Formula; Symmetry; Method; Result
ZrTi₂AuN; P4/mmm; DFT (r2SCAN); "interband ε2 at 3 eV 11; interband ε2 at 5 eV 7.2"
MgHf₄InC₂; P-6m2; DFT (r2SCAN); "interband ε2 at 0.5 eV 28; interband ε2 at 0.75 eV 29; interband ε2 at 1 eV 25; interband ε2 at 1.25 eV 19; interband ε2 at 1.5 eV 19; interband ε2 at 2 eV 14"
La₂Ir₃CuSi₄; P-4m2; DFT (r2SCAN); "interband ε2 at 0.5 eV 69; interband ε2 at 0.75 eV 68; interband ε2 at 1 eV 36; interband ε2 at 1.25 eV 34; interband ε2 at 1.5 eV 21; interband ε2 at 2 eV 12"
FePd4; I4/m; DFT (r2SCAN); "interband ε2 at 3 eV 11; interband ε2 at 5 eV 5.1"
LaNi₂Ge; Pmma; DFT (r2SCAN); "interband ε2 at 3 eV 11; interband ε2 at 5 eV 7.4"
LiSnS₂; R-3m; DFT (r2SCAN); "interband ε2 at 3 eV 4.2; interband ε2 at 5 eV 12"
Pd8ZnAl2; C2/m; DFT (r2SCAN); "interband ε2 at 3 eV 10; interband ε2 at 5 eV 5.3"
W₂AlB₂; P4/mbm; DFT (r2SCAN); "interband ε2 at 0.5 eV 11; interband ε2 at 0.75 eV 8.4; interband ε2 at 1 eV 9.0; interband ε2 at 1.25 eV 9.6; interband ε2 at 1.5 eV 9.5; interband ε2 at 2 eV 12"
CaRhPd₂In₄; R-3m; DFT (r2SCAN); "interband ε2 at 3 eV 8.0; interband ε2 at 5 eV 6.5"
Sr₃Cu₆Ga₅; Immm; DFT (r2SCAN); "interband ε2 at 3 eV 8.6; interband ε2 at 5 eV 5.0"
La₄SiSbSe₂; P2/m; r²SCAN+rVV10; "interband ε2 at 0.5 eV 1.3; interband ε2 at 0.75 eV 0.92; interband ε2 at 1 eV 3.4; interband ε2 at 1.25 eV 7.0; interband ε2 at 1.5 eV 8.3; interband ε2 at 2 eV 6.3"
BaMo6Te6; P-6; r²SCAN+rVV10; "interband ε2 at 0.5 eV 0.18; interband ε2 at 0.75 eV 0.22; interband ε2 at 1 eV 1.3; interband ε2 at 1.25 eV 4.8; interband ε2 at 1.5 eV 6.9; interband ε2 at 2 eV 9.9"
Hf₂IrAu₃; P4mm; DFT (r2SCAN); "interband ε2 at 3 eV 23; interband ε2 at 5 eV 13"
SrCa₂Mg₂In₂; R-3m; DFT (r2SCAN); "interband ε2 at 0.5 eV 16; interband ε2 at 0.75 eV 18; interband ε2 at 1 eV 23; interband ε2 at 1.25 eV 24; interband ε2 at 1.5 eV 33; interband ε2 at 2 eV 18"
Ba₃Pd₄P₄; C2/m; DFT (r2SCAN); "interband ε2 at 0.5 eV 34; interband ε2 at 0.75 eV 25; interband ε2 at 1 eV 17; interband ε2 at 1.25 eV 15; interband ε2 at 1.5 eV 9.6; interband ε2 at 2 eV 7.2"
BaCuZnGa2; I-4m2; DFT (r2SCAN); "interband ε2 at 0.5 eV 44; interband ε2 at 0.75 eV 34; interband ε2 at 1 eV 24; interband ε2 at 1.25 eV 23; interband ε2 at 1.5 eV 19; interband ε2 at 2 eV 14"
BaAu2Ge; I-4m2; DFT (r2SCAN); "interband ε2 at 0.5 eV 6.0; interband ε2 at 0.75 eV 6.0; interband ε2 at 1 eV 6.5; interband ε2 at 1.25 eV 7.7; interband ε2 at 1.5 eV 9.0; interband ε2 at 2 eV 18"
La₅Cu₄Ag; P4/mmm; DFT (r2SCAN); "interband ε2 at 3 eV 8.5; interband ε2 at 5 eV 7.1"
MgIrZnSi; P-3m1; DFT (r2SCAN); "interband ε2 at 0.5 eV 13; interband ε2 at 0.75 eV 14; interband ε2 at 1 eV 6.4; interband ε2 at 1.25 eV 6.5; interband ε2 at 1.5 eV 14; interband ε2 at 2 eV 9.7"
Y₂AuSi₃; Fmmm; DFT (r2SCAN); "interband ε2 at 3 eV 15; interband ε2 at 5 eV 8.0"
La2RhPt3Sb4; P-4m2; DFT (r2SCAN); "interband ε2 at 0.5 eV 63; interband ε2 at 0.75 eV 43; interband ε2 at 1 eV 25; interband ε2 at 1.25 eV 16; interband ε2 at 1.5 eV 17; interband ε2 at 2 eV 17"
Y₆Ir₅Al₇; P6₃/mcm; DFT (r2SCAN); "interband ε2 at 0.5 eV 64; interband ε2 at 0.75 eV 44; interband ε2 at 1 eV 25; interband ε2 at 1.25 eV 23; interband ε2 at 1.5 eV 24; interband ε2 at 2 eV 21"